Computed values

crystal  theory  remark  valence offset (film less substrate) [eV]  conduction offset (film less substrate) [eV]
Ba3SiO5 (001)/Ba2HfS4 (001) heterointerface  r2SCAN+rVV10 with HSE06 band edges  -  0.328  3.64
InPO4 (011)/ZnSiN2 (010) heterointerface  r2SCAN+rVV10 with HSE06 band edges  -  -1.30  -1.65
monoclinic Al2O3 (100)/CdBr2 (0001) [4H polytype] heterointerface  r2SCAN+rVV10 with HSE06 band edges  -  -0.12  2.63
P63mc ZnO(0001)A on R-3m Al4C3(0001)  r2SCAN+rVV10 with HSE06 band edges  -  -1.68  -1.30
SmSI (0001)/Ge (111) heterointerface  r2SCAN+rVV10 with HSE06 band edges  4f levels left out  -2.21  0.291
AlP (110)/ZnSiAs2 (110) heterointerface, fit 2  HSE06  this method missed its lab check  -0.90  -0.33
P63mc CdBr2(0001) [4H polytype] on Fm-3m ThO2(111)  r2SCAN+rVV10 with HSE06 band edges  -  -1.31  -3.45
ThOS (001)/InSb (110) heterointerface  r2SCAN+rVV10 with HSE06 band edges  -  -1.83  -0.08
Fm-3m NaBr(100) on I-4 Cu2ZnGeTe4(001)  r2SCAN+rVV10 with HSE06 band edges  -  -2.19  2.76
Ge3N4 (10-10)/CaZnF4 (101) heterointerface  r2SCAN+rVV10 with HSE06 band edges  -  3.76  -0.241
CaSO4 (001)/GaP (110) heterointerface  r2SCAN+rVV10 with HSE06 band edges  -  -2.94  3.06
AlInP2 (112) [zincblende (110)]/Si (110) heterointerface, fit 2  HSE06  not checked against measurements  -0.47  0.58
LiCl (100)/BaS (100) heterointerface  r2SCAN+rVV10 with HSE06 band edges  -  -2.57  2.26
tetragonal GeO2 (100)/BaSe3 (100) heterointerface  r2SCAN+rVV10 with HSE06 band edges  -  -2.34  -0.45
PtGeSe (010)/cubic CdS (100) heterointerface  r2SCAN+rVV10 with HSE06 band edges  -  0.56  -0.65
Fm-3m MgS(100) on R-3m KPrTe2(10-11)  r2SCAN+rVV10 with HSE06 band edges  4f levels left out  -0.91  1.32
AgAlO2 (10-10)/BaMgF4 (010) heterointerface  r2SCAN+rVV10 with HSE06 band edges  -  4.61  -1.97
SrTiO3 (110)/CeO2 (110) heterointerface  r2SCAN+rVV10 with HSE06 band edges  -  0.0859  -0.0561
PtS (100)/HfS2 (0001) heterointerface  r2SCAN+rVV10 with HSE06 band edges  -  1.14  0.86
P63/mmc LaSeF(10-10) on R-3m KNdS2(10-14)  r2SCAN+rVV10 with HSE06 band edges  4f levels left out  0.32  -0.31
CdZnTe2 (112) [zincblende (110)]/CdSnAs2 (110) heterointerface, fit 2  r2SCAN+rVV10 with dielectric-dependent hybrid r2SCAN band edges  not checked against measurements  -0.29  1.33
AlAs (110)/Ca3VN3 (001) heterointerface  r2SCAN+rVV10 with HSE06 band edges  -  0.16  0.24
LiBr (100)/CsS (101) heterointerface  r2SCAN+rVV10 with HSE06 band edges  -  -3.28  0.153
RuSb2 (010)/CuInSe2 (101) heterointerface  r2SCAN+rVV10 with HSE06 band edges  -  0.184  -0.0356